Calculated properties

* TiNb5C5 (Cm): GGA-PBEsol electron-phonon-coupling-weighted log-average phonon energy 35.8 meV, twice the first moment of the Eliashberg function α²F(ω) 741 meV²
* hexagonal ordered Sc1.5Ga0.5N (P63/mmc, #194): GGA-PBEsol electron-phonon-coupling-weighted log-average phonon energy 10.5 meV, clean-limit London penetration depth 63 nm, clean-limit coherence length 173 nm, superconducting gap anisotropy on the Fermi surface 252 %, twice the first moment of the Eliashberg function α²F(ω) 345 meV²
* tetragonal Hf4N3 (I4/mmm, #139): r²SCAN electron-phonon-coupling-weighted log-average phonon energy 16.9 meV, clean-limit London penetration depth (r2SCAN) 58 nm, r2SCAN superconducting coherence length in the clean limit 66 nm, spread of SC gap Δ(k) over the FS, r2SCAN 39 %, λep⟨(ħω)²⟩ with the r²SCAN functional 780 meV²